Within DFT (r2SCAN), YScTa2Ge2 in P4mm is found to have a mean Y Bader volume of 16.4 Å3, a mean Sc Bader volume of 13.1 Å3, a mean Ta Bader volume of 18.1 Å3 and a mean Ge Bader volume of 27.4 Å3.

Within r2SCAN+rVV10, Al2Se2S in Imm2 (at 600 kelvin) is found to have a median phonon group velocity (heat-carrying modes, minimum-κ direction) of 1.7 km s⁻¹ and a median phonon lifetime (heat-carrying modes, minimum-κ direction) of 14 ps.

Sc2Co3Ni in P63/mmc was studied in r2SCAN + SOC, where its orbital moment per Co atom (M ∥ c) equals 0.065 Bohr magnetons, its orbital moment per Ni atom (M ∥ c) equals 0.021 Bohr magnetons, its orbital magnetic moment of cobalt with spins along the a axis equals 0.058 Bohr magnetons and its orbital magnetic moment of nickel with spins along the a axis equals 0.014 Bohr magnetons.

CrTiO4 in C2/m was studied in r2SCAN+U, where its bulk elastic modulus equals 193 GPa.

Zr3AlC2 MAX phase was studied in DFT (r2SCAN), where its unscreened Drude ħω_p equals 3.46 eV, its lowest bare plasma energy over all polarisations equals 1.73 eV, its lowest-energy plasmon equals 16.61 eV, its solar absorptance of an opaque sample equals 50 %, its light transmittance τv of a 10 nm layer equals 29 % and its width of the hyperbolic frequency range equals 0.00 eV.

Within r2SCAN shifted to the HSE06 gap, NpTi2O6 in C2/m is found to have a photon energy hν at the 1 per micron onset of direct absorption of 3.49 eV, a calculated E_onset − Eg of 0.06 eV, a photon energy hν at the 10 per micron onset of direct absorption of 4.29 eV, an optical absorption coefficient for vertical transitions at a wavelength of 589 nm of 0.00 per μm and a maximum theoretical PV efficiency for a 0.5-micrometer-thick absorber (direct absorption only) of 1.3 %.

Within HSE06 + SOC, conduction electrons in Y(NO3)3 (yttrium nitrate) in P21/c is found to have a thermopower at 600 K for a doping level of 1e+18 cm⁻³ of -694 μV/K, a thermopower at 600 K for a doping level of 1e+19 cm⁻³ of -496 μV/K, a thermopower at 600 K for a doping level of 1e+20 cm⁻³ of -298 μV/K and a thermopower at 600 K for a doping level of 1e+21 cm⁻³ of -109 μV/K.

Within MACE-MPA-0 (machine-learned potential), Sc2ZrNbGe2 in P-4m2 is found to have a lowest q = 0 optical phonon frequency ν_opt (minus sign if imaginary) of 104.9 cm⁻¹.

Within DFT (r2SCAN), CaHF (calcium hydride fluoride) in Pmc21 is found to have an electron effective mass m* of 1.26 m0.

Within DFT (r2SCAN), Sc4B3C4 in Cmmm is found to have a N_3d(EF) of Sc in states/(eV·Sc atom) of 0.36, a N_2p(EF) of B in states/(eV·B atom) of 0.18 and a N_2p(EF) of C in states/(eV·C atom) of 0.15.

MgLa2TlN in P4/mmm was studied in hybrid DFT (HSE06), where its lowest q = 0 optical phonon frequency ν_opt (minus sign if imaginary) equals 40.12 cm⁻¹.

Nb6Re in R-3 was studied in DFT (r2SCAN), where its D(E) averaged from about 0.2 eV below to about 0.2 eV above EF equals 0.935 states/eV per atom.

Within DFT (r2SCAN), Al17O21N3 in P1 is found to have a frequency of the most intense Raman mode of 220 cm⁻¹, a percentage of the total Raman spectral area in the strongest line of 6, a scattering efficiency per unit path length and solid angle of the strongest Raman peak of 2.5 ×10⁻⁹ per cm per sr, a Raman efficiency summed over all modes of 39 ×10⁻⁹ per cm per sr and a mean optical dielectric constant of 3.18.

KCrO2 (potassium chromite) in Cmcm was studied in hybrid DFT (HSE06), where its Γ-point frequency of the computational cell's topmost phonon branch equals 630.1 cm⁻¹ and its max. atomic spin moment ms equals 2.638 Bohr magnetons.

Within r2SCAN+rVV10 shifted to the HSE06 gap, NiHfSnS3 in Cmcm is found to have a calculated E_onset − Eg of 0.04 eV, a photon energy hν at the 10 per micron onset of direct absorption of 1.74 eV, an optical absorption coefficient for vertical transitions at a wavelength of 589 nm of 24 per μm and a maximum theoretical PV efficiency for a 0.5-micrometer-thick absorber (direct absorption only) of 13.6 %.

Li2Cu2MgSi4O12 in P-1 was studied in r2SCAN+U, where its ν of the most intense IR absorption equals 939 cm⁻¹, its integrated intensity of the strongest infrared band equals 2147 km/mol per formula unit, its total integrated infrared absorption intensity per unit volume equals 67.74 km/mol per Å³, its fraction of the total IR intensity in the strongest line equals 15 % and its maximum zone-center phonon frequency without the nonanalytic correction equals 1052 cm⁻¹.

Within DFT (r2SCAN), Li4GeSiO6 in C2 is found to have an energy above the ground-state hull of 43 meV per atom, a cohesive energy per atom of 5.05 eV/atom and a crystal density of 3.91 g/cm3.

zincblende cadmium sulfide was studied in DFT (r2SCAN), where its powder SHG coefficient equals 13.9 pm/V, its maximum SHG coefficient d for parallel pump and harmonic polarizations equals 19.0 pm/V, its real part of the refractive index equals 2.344 and its Miller δ equals 0.153 pm/V. As measured, it has a refractive index of 2.5 (hawleyite, at 589 nm).

Within DFT (r2SCAN), NiCu2Zn3 in P-3m1 is found to have a shear elastic modulus of 38.0 GPa, a Young modulus of 105 GPa, a Poisson's ratio ν of 0.38, a crystal density of 8.71 g/cm3, a hydrostatic bulk modulus of 146 GPa and an elastic anisotropy index Aᵁ of 22.

An O self-interstitial (O_i) in SrGa2O4 (strontium gallate) in P21/c (growth conditions giving the lowest defect formation energy) was studied in r2SCAN with HSE06 band edges, where its formation energy with the Fermi level at midgap equals 2.30 eV.

Within DFT (r2SCAN), YPdSn3 in Cmmm is found to have an Y 4d orbital occupancy per atom of 2.0, a normalized first moment of the occupied Y 4d projected density of states about EF of -2.20 eV, a Pd 4d orbital occupancy per atom of 9.3, a normalized first moment of the occupied Pd 4d projected density of states about EF of -4.09 eV, a Sn 5s orbital occupancy per atom of 1.4 and a normalized first moment of the occupied Sn 5s projected density of states about EF of -8.00 eV.

Within DFT (r2SCAN), LaMnIrSi2 in I-4m2 is found to have a bulk resistivity times mean free path along the axis where the product is largest of 34.7 ×10⁻¹⁶ Ω m².

Within WC, Te at the S position (TeS) in a sheet of InGeS3 (x_Te = 16.7%) (remark: doubtful) is found to have a CBM depth below vacuum of 4.64 eV.

Sc3Zr3MnSb2 in P-62m (P = 2 GPa) was studied in PBEsol+DMFT, where its largest long-lived d-shell local moment in the paramagnetic state equals 0.566 Bohr magnetons, its highest instantaneous on-site magnetic moment of the d electrons equals 2.048 Bohr magnetons and its effective mass enhancement equals 1.113.